## magnesite (magnesium carbonate)
SCAN results
unit cell volume (hexagonal axes, 30 atoms): 274.3 Å³
volume per atom: 9.144 Å³

## Sr2MgIn3Al4 (P-4m2)
r²SCAN results
unit cell volume: 250.5 Å³
number of formula units Z: 1

## Mg2SeTe (P3m1)
vdW-DF3-opt2 results
unit cell volume: 119.7 Å³
number of atoms in the cell: 4

## ZnMnP (P4/nmm, no. 129)
PBEsol results
remark: doubtful: it relaxed to a cell whose proportions differ from the given one's by over 8%
unit cell volume (Z = 2): 76.79 Å³

## LaRuPO (P4/nmm)
r²SCAN results
unit cell volume (Z = 2): 139.3 Å³
volume per atom: 17.41 Å³

## Y<sub>16</sub>Ru<sub>15</sub>SbO<sub>48</sub> (P-1, no. 2)
r²SCAN results
unit cell volume: 920.0 Å³
number of formula units Z: 1

## W2MoO6 (P-31m)
r²SCAN results
unit cell volume (Z = 1): 97.74 Å³

## Mg4Si (P4/nmm)
r²SCAN results
unit cell volume: 1748 Å³
number of atoms in the cell: 80

## Ag<sub>8</sub>In<sub>8</sub>NTe<sub>15</sub> (C2, no. 5)
r²SCAN results
unit cell volume: 2070 Å³
number of atoms in the cell: 64

## β-pyrochlore CsOs<sub>2</sub>O<sub>6</sub>
HSE06+D3 results
unit cell volume: 1027 Å³
number of atoms in the cell: 72

## CuMnF4 (Pmc21)
r2SCAN+rVV10 results
unit cell volume (12 atoms): 126.6 Å³

## TiO<sub>3</sub> (Cmcm, no. 63)
r2SCAN+D3(BJ) results
unit cell volume (16 atoms): 163.7 Å³
volume per atom: 10.23 Å³

## CsAgAlF<sub>6</sub> (C2, no. 5)
HSE06 results
unit cell volume (18 atoms): 339.1 Å³
volume per atom: 18.84 Å³

## PdNi<sub>2</sub>Al (P4/mmm, no. 123)
PBEsol results
unit cell volume (Z = 1): 48.30 Å³

## LuGa3O6 (Cm)
PBE results
unit cell volume (Z = 2): 241.8 Å³

## germanium (C2/m, no. 12)
PBEsol results
unit cell volume (12 atoms): 295.2 Å³

## Y<sub>2</sub>Ga<sub>3</sub>Si (Pmm2, no. 25)
r²SCAN results
unit cell volume (6 atoms): 121.0 Å³

## Fe<sub>14</sub>O<sub>15</sub> (P-1, no. 2)
r2SCAN+U results
unit cell volume (29 atoms): 300.1 Å³

## Sn<sub>3</sub>Si<sub>5</sub> (R3m, no. 160)
GFN1-xTB (tight binding) results
unit cell volume (hexagonal axes): 605.5 Å³
number of formula units Z: 3

## CaRhIr (Cmcm, no. 63)
r²SCAN results
unit cell volume (Z = 8): 423.4 Å³

## Ca<sub>3</sub>Se<sub>2</sub>S (Immm, no. 71)
r²SCAN results
unit cell volume: 301.2 Å³
number of atoms in the cell: 12

## LiBaBi (Pnma, no. 62)
r²SCAN results
unit cell volume: 391.1 Å³
number of formula units Z: 4

## NiAu<sub>2</sub>F<sub>8</sub> (C2, no. 5)
r2SCAN+U+rVV10 results
unit cell volume: 303.6 Å³
number of formula units Z: 2

## IrAsO<sub>4</sub> (I4<sub>1</sub>md, no. 109)
r²SCAN results
unit cell volume (24 atoms): 246.4 Å³
volume per atom: 10.27 Å³